formula, space group, method, remark, result
O6 Sb1 Y1 Zn2, R3, optB88-vdW, -, conventional cell volume (hexagonal axes) 369.6 Å³; number of formula units Z 3
MoAlB MAB phase, -, GGA-PBE, -, unit cell volume (Z = 4) 140.5 Å³; volume per atom 11.71 Å³
Ba3Ta2O3S4, P63, HSE, -, unit-cell volume (24 atoms) 559.8 Å³
cubic perovskite SrZrO3, -, GGA-PBEsol, -, unit-cell volume 70.15 Å³; number of atoms in the cell 5
coesite (SiO2), C2/c, GGA-PBEsol, -, cell volume V (48 atoms) 555.8 Å³; volume per atom 11.58 Å³
Rb6OTe2, Fm-3m, MS0, -, cell volume V (Z = 4) 1398 Å³
Mn1 Zn1, Pm-3m, GGA-PBEsol, -, volume of the conventional unit cell (2 atoms) 25.43 Å³
Au2InBS4, I-4, HSE, -, conventional cell volume (Z = 2) 316.3 Å³; volume per atom 19.77 Å³
half-Heusler LuNiBi, -, r²SCAN, -, unit cell volume (Z = 4) 257.3 Å³; volume per atom 21.44 Å³
Sn, Fmmm, DFT-LDA, -, conventional cell volume 105.5 Å³; number of atoms in the cell 4
Ce3 Cr1 K3 S8, R-3m, r²SCAN+rVV10, -, unit-cell volume (hexagonal axes) 1237 Å³; number of formula units Z 3; volume per atom 27.49 Å³
As1 P3 Si2 Sr2, C2, GGA-PBEsol, -, volume of the conventional unit cell (16 atoms) 365.8 Å³; volume per atom 22.86 Å³
Hf1 N4 Y3, Cmmm, GGA-PBEsol, -, unit cell volume 214.3 Å³; number of atoms in the cell 16; volume per atom 13.39 Å³
Pt3 S1 Se4 Te1, P1, HSE06+D3(BJ), doubtful: it relaxed to a cell whose proportions differ from the given one's by over 8%, unit cell volume (Z = 1) 174.2 Å³
Mn2 Ni1 O6 W1, R3, r²SCAN+U, -, unit-cell volume (hexagonal axes) 334.8 Å³; number of atoms in the cell 30; volume per atom 11.16 Å³
C1 N1 V2, P4/mmm, PET-OMat-S (machine-learned potential), -, volume of the unit cell 35.56 Å³; number of formula units Z 1
Y4Pt, I4/m, r²SCAN, -, cell volume V 285.7 Å³; number of formula units Z 2
As2 Ga3 P1, P3m1, PET-OMat-S (machine-learned potential), -, cell volume 273.7 Å³; number of formula units Z 2
Ge5 Mn12, R32, r²SCAN, -, "conventional cell volume (hexagonal axes, Z = 3) 751.2 Å³"
La2 Mn4 Sn4 Y1, Immm, GGA-PBEsol, not the ground state, cell volume V 487.2 Å³; number of formula units Z 2
Mg23 Sb1 Y6, Fm-3m, r²SCAN, -, unit cell volume (120 atoms) 2954 Å³
YTiSi, P4/nmm, r²SCAN, -, unit cell volume (6 atoms) 124.1 Å³; volume per atom 20.69 Å³
KNaMg2Si4O10F2, C2/m, r²SCAN, -, unit cell volume 482.6 Å³; number of atoms in the cell 40
B4 Nb5 Ru10 Ti1, P4/m, r²SCAN, -, volume of the unit cell (Z = 1) 262.2 Å³; volume per atom 13.11 Å³